Calculated properties

When Ga$_{2}$Mg$_{2}$S$_{3}$Te$_{2}$ in #164 (scheme: MBD-FI, parts: layers) is calculated with HSE06 without dispersion (on r2SCAN+rVV10's structures), the exfoliation energy in HSE06 without a dispersion term is -0.9 meV/Å².